First-principles data

crystal, space group, system, functional, remark, result
In2B4PSb5, P3m1, -0.75% equibiaxial strain in (0001), HLE17, -, N(E) within ~0.4 eV of EF 0.323 states/eV per atom
Ag2InGe, P2_1/m, spin polarization neglected, DFT (r2SCAN), -, volume per atom 21 Å^3/atom
YSi2TaO8, I-4m2, -, DFT (r2SCAN), doubtful: it includes the strain energy of another functional's geometry, E_f -3.2 eV per atom
KPrGeS4, P2_1, -, r²SCAN+rVV10, 4f levels left out, formation energy relative to the convex hull 0.0 meV per atom; calculated density 3.48 g/cc
NpPt5Si, P4/mmm, -, DFT (r2SCAN), -, electron occupation of the 6d subshell per neptunium atom 2.8; DOS-weighted average of E − EF over occupied Np 6d states -4.22 eV; electron occupation of the 5f subshell per neptunium atom 3.9; DOS-weighted average of E − EF over occupied Np 5f states -1.70 eV; electron occupation of the 5d subshell per platinum atom 8.9; DOS-weighted average of E − EF over occupied Pt 5d states -3.89 eV
Sc3GaO6, R-3, "interstitial H, in the growth that favours it most", r²SCAN with HSE06 band edges, -, formation energy ΔEf with the Fermi level at the center of the bandgap 1.36 eV
beta-ZnMoO4, -, "Ag-for-Zn substitution, 1 in every 4 substituted", AM05, "doubtful: the moment doesn't fit the electron count, so bands are partly filled on this k-mesh", net magnetic moment of the simulation cell (spin only) 0.718 Bohr magnetons; highest spin magnetic moment among all atomic sites 0.292 Bohr magnetons
La2PdGa12, P4/nbm, -, DFT (r2SCAN), -, La 5d contribution to N(EF) in states per eV per La atom 0.35; La 4f contribution to N(EF) in states per eV per La atom 0.14; Pd 4d contribution to N(EF) in states per eV per Pd atom 0.12; Ga 4s contribution to N(EF) in states per eV per Ga atom 0.060; Ga 4p contribution to N(EF) in states per eV per Ga atom 0.17